When Ta2NbC2Si (space group I4mm) is calculated with DFT-r2SCAN, the volume is 14.1 Å³ per atom.
When filled skutterudite Fe$_4$CeP$_{12}$ is calculated with r2SCAN+D4, the elastic constant C33 is 385 GPa, the elastic constant C44 is 142 GPa and the elastic constant C66 is 142 GPa.
We ran DFT (LDA) on ZnAgSr$_2$ (space group No. 225) and found that its density of states within about 0.2 eV of the Fermi level is 0.768 states/eV per atom, its mean Fermi velocity is 5.320 10⁵ m/s, its shear modulus (Hill average) is 19.16 GPa, its Young's modulus (Hill average) is 48.89 GPa, its elastic constant C11 is 55.38 GPa and its elastic constant C12 is 26.92 GPa.
We ran r2SCAN+rVV10 on the Hf(10-10)–monolayer MoSSe (S side down) interface (remark: the sheet didn't stay whole) and found that its unrelaxed work of separation is 6.155 J/m², its spacing is 1.303 Å, its work function of the contact is 4.005 eV and its change of vacuum level on adding the sheet is 0.679 eV.
When PbPtS (space group P213) (temperature: 300) is calculated with r2SCAN+rVV10, the lattice thermal conductivity along c at 300 K by the Boltzmann equation in r2SCAN is 9.85 W/(m K).
When Co2VAl (space group Fm-3m) is calculated with DFT-r2SCAN, the ratio of the second-greatest to the greatest of the three principal plasma energies is 1, the share of sunlight that a flat surface absorbs is 45 %, the transmittance of daylight through a film 10 nm thick is 6 %, the plasmonic quality −ε1/ε2 at 532 nm is 0.00, the reflectance at 532 nm is 68 % and the contrast of the reflectance between polarisations at 532 nm is 0 points.
When PuAgLi$_2$Cl$_6$ (space group No. 146) is calculated with r2SCAN+U, the sizes of spin moments (with spin-orbit coupling, Pu) is 4.55 μB and the net spin moment (with spin-orbit coupling) is 4.85 μB per formula unit.
When AuCs$_2$F$_6$ (space group No. 139) is calculated with DFT-r2SCAN, the sizes of spin moments (with spin-orbit coupling, Au) is 0.41 μB.